## BaSbO2Cl [Cmcm]
r2SCAN results
√⟨u_a²⟩ of Ba at 298 K: 0.097 Å
RMS atomic displacement (Ba, b axis, 298 K): 0.103 Å
root mean square atomic displacement (Ba, ∥ c, 298 K): 0.095 Å
√⟨u_a²⟩ of Sb at 298 K: 0.097 Å
RMS atomic displacement (Sb, b axis, 298 K): 0.094 Å
root mean square atomic displacement (Sb, ∥ c, 298 K): 0.076 Å

## Ba3TiS5 [I4/mcm], nitrogen replacing sulfur, Wyckoff position 16l (0.15, 0.65, 0.35)
HSE06 results
(+1/-1) CTL above the VBM: 0.49 eV
(+1/-1) CTL below the CBM: 1.72 eV